[HSE06] Ba3SrSn2O8 (space group Amm2): conventional cell volume = 447.3 Å³, number of formula units Z = 2
[r2SCAN+rVV10] BaAu2InBi (space group I-4m2): conventional cell volume = 271.9 Å³, number of formula units Z = 2